Calculated properties

| crystal | symmetry | theory | result |
|---|---|---|---|
| LaPdZn₂Ga | No. 44 | DFT-r2SCAN | energy above the hull (EAH) 61 meV atom⁻¹; cohesive energy 3.36 eV per atom; DOS at EF 0.54 per eV per atom; Sommerfeld constant without mass enhancement 6.40 mJ/(mol K²); D_calc 7.60 g cm⁻³ |
| NdCrOSe2 | C2/m | DFT-r2SCAN | energy above the hull (EAH) 0.0 meV atom⁻¹; DOS at EF 0.06 per eV per atom; Sommerfeld constant without mass enhancement 0.75 mJ/(mol K²); D_calc 6.62 g cm⁻³; μ_net without 4f moments 0.00 μB per formula unit |
| PuZrAs₂ | No. 166 | DFT-r2SCAN | energy above the hull (EAH) 0.0 meV atom⁻¹; cohesive energy 5.11 eV per atom; DOS at EF 0.18 per eV per atom; Sommerfeld constant without mass enhancement 1.68 mJ/(mol K²); D_calc 8.90 g cm⁻³; formation energy with SOC -1.431 eV per atom |
| BaZnIn | No. 194 | DFT-r2SCAN | energy above the hull (EAH) 60 meV atom⁻¹; cohesive energy 2.38 eV per atom; DOS at EF 0.25 per eV per atom; Sommerfeld constant without mass enhancement 1.80 mJ/(mol K²); D_calc 5.65 g cm⁻³ |